Formula, Symmetry, Method, "E_onset (direct absorption, α = 1/μm) [eV]", Computed offset of the absorption onset above the band gap [eV], "E_onset (direct absorption, α = 10/μm) [eV]", α at 589 nm (direct transitions only) [per μm], "Ideal solar cell efficiency η (thickness L = 0.5 μm, direct absorption) [%]"
C6H4HgN4S2, C2/c, r²SCAN+rVV10 shifted to the HSE06 gap, 3.72, 0.23, 4.72, 0.00, 0.5
Ba3Cl8Sn, I4/mmm, r²SCAN+rVV10 shifted to the HSE06 gap, 5.04, 0.28, 5.05, 0.00, 0.0
C16H22N2O5, P1, r²SCAN+rVV10 shifted to the HSE06 gap, 4.22, 0.07, 4.25, 0.00, 0.0
Ba3MnNb2O9, P-3m1, r²SCAN+U shifted to the HSE06 gap, 3.38, 0.54, 4.70, 0.00, 1.3